DFT results

We ran r2SCAN+SOC on CaAu2GeSe4 (I222) (remark: The undoped crystal's own electrons and holes change the coefficient by 10 μV/K or more up to 10¹⁸ per cm³ at 900 K, and the second set's often at heavier doping and lower temperature too. Those values hang on the gap, and on giving electrons and holes the same relaxation time. r2SCAN usually makes a gap too narrow. HSE06 gives these bands a gap of 1.52 eV) and found that its thermopower of the undoped material at 600 K assuming DOS-proportional scattering is -162 μV/K and its thermopower of the undoped material at 900 K assuming DOS-proportional scattering is -61 μV/K. We ran r2SCAN+SOC on Ba2PdH4 (Pnma) and found that its thermopower of the undoped material at 900 K assuming DOS-proportional scattering is -582 μV/K.